{"formula": "amorphous Ge30P10Te43Se17", "xc": "r2SCAN+rVV10", "remark": "a learned potential made the glass; this method failed its lab check; its conductivities tend to be low", "k_AF (T = 300 K) [W/m·K]": 0.137, "coefficient of thermal diffusivity at room temperature [mm²/s]": 0.108}
{"formula": "C₅₅Si₂₇N₁₁H₇ glass (mass density 2.098 g cm⁻³)", "xc": "r2SCAN+rVV10", "remark": "a learned potential made the glass; this method failed its lab check; its conductivities tend to be low", "k_AF (T = 300 K) [W/m·K]": 0.937, "coefficient of thermal diffusivity at room temperature [mm²/s]": 0.557}
{"formula": "43.8ZrO₂–26HfO₂–26TiO₂–4.2Ta₂O₅ glass (mol%)", "xc": "r2SCAN+rVV10", "remark": "a learned potential made the glass; this method failed its lab check; its conductivities tend to be low", "k_AF (T = 300 K) [W/m·K]": 0.899, "coefficient of thermal diffusivity at room temperature [mm²/s]": 0.361}
{"formula": "76.5SiO₂–19.1Al₂O₃–4.3B₂O₃ glass (mol%)", "xc": "r2SCAN+rVV10", "remark": "a learned potential made the glass; this method failed its lab check; its conductivities tend to be low", "k_AF (T = 300 K) [W/m·K]": 0.872, "coefficient of thermal diffusivity at room temperature [mm²/s]": 0.502}